* C17H18N2O (P-1): r2SCAN+rVV10 me* (DOS) 12 m_0, effective DOS Nc (T = 300 K) 9.8e+20 cm⁻³, energy distance from the lowest conduction band to the next 0.01 eV, effective mass of a hole (m*h) 4.0 m_0, effective hole mass for density of states calculations 4.0 m_0, effective density of states in the valence band at room temperature 2e+20 cm⁻³
* C8H8N2O4S2 (P2_1/c): r2SCAN+rVV10 me* (DOS) 2.9 m_0, effective DOS Nc (T = 300 K) 1.2e+20 cm⁻³, energy distance from the lowest conduction band to the next 0.00 eV, effective mass of a hole (m*h) 12 m_0, effective hole mass for density of states calculations 15 m_0, effective density of states in the valence band at room temperature 1.4e+21 cm⁻³
* Cs4P2Se9 (C2/c): r2SCAN+rVV10 me* (DOS) 2.7 m_0, effective DOS Nc (T = 300 K) 1.1e+20 cm⁻³, energy distance from the lowest conduction band to the next 0.03 eV, effective mass of a hole (m*h) 7.1 m_0, effective hole mass for density of states calculations 9.1 m_0, effective density of states in the valence band at room temperature 6.9e+20 cm⁻³
* lithium zinc hydride Li2ZnH4 (Pnma): r2SCAN me* (DOS) 0.72 m_0, effective DOS Nc (T = 300 K) 1.5e+19 cm⁻³, energy distance from the lowest conduction band to the next 0.00 eV, effective mass of a hole (m*h) 1.4 m_0, effective hole mass for density of states calculations 3.8 m_0, effective density of states in the valence band at room temperature 1.9e+20 cm⁻³
* Na3ErSb2Te6 (C2/m): r2SCAN+rVV10 me* (DOS) 1.8 m_0, effective DOS Nc (T = 300 K) 5.9e+19 cm⁻³, energy distance from the lowest conduction band to the next 0.17 eV, effective mass of a hole (m*h) 0.39 m_0, effective hole mass for density of states calculations 0.78 m_0, effective density of states in the valence band at room temperature 1.7e+19 cm⁻³
* C16H17N5O2 (Cc): r2SCAN+rVV10 me* (DOS) 5.5 m_0, effective DOS Nc (T = 300 K) 3.2e+20 cm⁻³, energy distance from the lowest conduction band to the next 0.00 eV, effective mass of a hole (m*h) 18 m_0, effective hole mass for density of states calculations 15 m_0, effective density of states in the valence band at room temperature 1.5e+21 cm⁻³
* GaCmO3 (Pnma): r2SCAN me* (DOS) 0.39 m_0, effective DOS Nc (T = 300 K) 6.2e+18 cm⁻³, splitting between the lowest CB and the next like-spin CB 0.69 eV, effective mass of a hole (m*h) 6.6 m_0, effective hole mass for density of states calculations 14 m_0, effective density of states in the valence band at room temperature 1.3e+21 cm⁻³
* ZnGeF6 (P-31c): r2SCAN me* (DOS) 0.51 m_0, effective DOS Nc (T = 300 K) 9.2e+18 cm⁻³, energy distance from the lowest conduction band to the next 1.96 eV, effective mass of a hole (m*h) 11 m_0, effective hole mass for density of states calculations 22 m_0, effective density of states in the valence band at room temperature 2.6e+21 cm⁻³
* C14H26MgO20S2 (P-1): r2SCAN+rVV10 me* (DOS) 12 m_0, effective DOS Nc (T = 300 K) 9.9e+20 cm⁻³, energy distance from the lowest conduction band to the next 0.03 eV, effective mass of a hole (m*h) 6.7 m_0, effective hole mass for density of states calculations 7.9 m_0, effective density of states in the valence band at room temperature 5.6e+20 cm⁻³
* C15H11NO3S (P-1): r2SCAN+rVV10 me* (DOS) 4.2 m_0, effective DOS Nc (T = 300 K) 2.2e+20 cm⁻³, energy distance from the lowest conduction band to the next 0.17 eV, effective mass of a hole (m*h) 9.0 m_0, effective hole mass for density of states calculations 6.5 m_0, effective density of states in the valence band at room temperature 4.1e+20 cm⁻³
* lanthanum titanium oxide La2Ti4O11 (C2/c): r2SCAN me* (DOS) 9.2 m_0, effective DOS Nc (T = 300 K) 7e+20 cm⁻³, energy distance from the lowest conduction band to the next 0.00 eV, effective mass of a hole (m*h) 4.6 m_0, effective hole mass for density of states calculations 7.5 m_0, effective density of states in the valence band at room temperature 5.2e+20 cm⁻³
* francium lithium europium bromide Fr2LiEuBr6 (Fm-3m): r2SCAN+rVV10 me* (DOS) 5.4 m_0, effective DOS Nc (T = 300 K) 3.2e+20 cm⁻³, splitting between the lowest CB and the next like-spin CB 4.20 eV, effective mass of a hole (m*h) 2.4 m_0, effective hole mass for density of states calculations 7.1 m_0, effective density of states in the valence band at room temperature 4.7e+20 cm⁻³
* RhSeCl (P3m1): r2SCAN+rVV10 me* (DOS) 4.2 m_0, effective DOS Nc (T = 300 K) 2.2e+20 cm⁻³, energy distance from the lowest conduction band to the next 0.18 eV, effective mass of a hole (m*h) 1.6 m_0, effective hole mass for density of states calculations 6.4 m_0, effective density of states in the valence band at room temperature 4e+20 cm⁻³
* strontium holmium indium chloride SrHoInCl6 (P-31c): r2SCAN+rVV10 me* (DOS) 3.3 m_0, effective DOS Nc (T = 300 K) 1.5e+20 cm⁻³, energy distance from the lowest conduction band to the next 0.07 eV, effective mass of a hole (m*h) 1.1 m_0, effective hole mass for density of states calculations 0.99 m_0, effective density of states in the valence band at room temperature 2.5e+19 cm⁻³
* Ni2In-type Rb2S (P63/mmc): r2SCAN+rVV10 me* (DOS) 0.30 m_0, effective DOS Nc (T = 300 K) 4.2e+18 cm⁻³, energy distance from the lowest conduction band to the next 1.25 eV, effective mass of a hole (m*h) 0.98 m_0, effective hole mass for density of states calculations 1.1 m_0, effective density of states in the valence band at room temperature 2.9e+19 cm⁻³
* He (Fm-3m): r2SCAN+rVV10 me* (DOS) 1.5 m_0, effective DOS Nc (T = 300 K) 4.4e+19 cm⁻³
* calcium cobalt tungsten oxide Ca2CoWO6 (R3): r2SCAN+U me* (DOS) 2.9 m_0, effective DOS Nc (T = 300 K) 1.3e+20 cm⁻³, splitting between the lowest CB and the next like-spin CB 0.38 eV, effective mass of a hole (m*h) 4.0 m_0, effective hole mass for density of states calculations 7.2 m_0, effective density of states in the valence band at room temperature 4.8e+20 cm⁻³
* Ba2Np2O7 (Imma): r2SCAN me* (DOS) 4.3 m_0, effective DOS Nc (T = 300 K) 2.2e+20 cm⁻³, splitting between the lowest CB and the next like-spin CB 0.00 eV, E_CBM(opposite spin) − E_CBM 0.58 eV, effective mass of a hole (m*h) 3.8 m_0, effective hole mass for density of states calculations 2.3 m_0
* bismuth copper platinum selenide BiCuPtSe3 (P2_12_12_1): r2SCAN me* (DOS) 0.59 m_0, effective DOS Nc (T = 300 K) 1.1e+19 cm⁻³, energy distance from the lowest conduction band to the next 0.17 eV, effective mass of a hole (m*h) 0.76 m_0, effective hole mass for density of states calculations 1.0 m_0, effective density of states in the valence band at room temperature 2.6e+19 cm⁻³
* TlCoGaO4 (Imma): r2SCAN+U me* (DOS) 0.20 m_0, effective DOS Nc (T = 300 K) 2.3e+18 cm⁻³, splitting between the lowest CB and the next like-spin CB 2.41 eV, effective mass of a hole (m*h) 2.9 m_0, effective hole mass for density of states calculations 5.2 m_0, effective density of states in the valence band at room temperature 3e+20 cm⁻³
* rubidium holmium yttrium selenide Rb3HoY2Se6 (C2/m): r2SCAN+rVV10 me* (DOS) 1.3 m_0, effective DOS Nc (T = 300 K) 3.9e+19 cm⁻³, energy distance from the lowest conduction band to the next 0.32 eV, effective mass of a hole (m*h) 0.74 m_0, effective hole mass for density of states calculations 1.5 m_0, effective density of states in the valence band at room temperature 4.4e+19 cm⁻³
* thallium cerium actinium sulfide Tl2CeAcS4 (P2/m): r2SCAN+rVV10 me* (DOS) 7.4 m_0, effective DOS Nc (T = 300 K) 5.1e+20 cm⁻³, splitting between the lowest CB and the next like-spin CB 0.00 eV, E_CBM(opposite spin) − E_CBM 0.38 eV, effective hole mass for density of states calculations 15 m_0, effective density of states in the valence band at room temperature 1.5e+21 cm⁻³
* Cd3SnS2F6 (C2/m): r2SCAN me* (DOS) 0.33 m_0, effective DOS Nc (T = 300 K) 4.8e+18 cm⁻³, energy distance from the lowest conduction band to the next 2.69 eV, effective mass of a hole (m*h) 2.5 m_0, effective hole mass for density of states calculations 6.4 m_0, effective density of states in the valence band at room temperature 4.1e+20 cm⁻³
* ZnSeO3 (P2_1/c): r2SCAN me* (DOS) 1.7 m_0, effective DOS Nc (T = 300 K) 5.6e+19 cm⁻³, energy distance from the lowest conduction band to the next 0.41 eV, effective mass of a hole (m*h) 2.8 m_0, effective hole mass for density of states calculations 6.0 m_0, effective density of states in the valence band at room temperature 3.7e+20 cm⁻³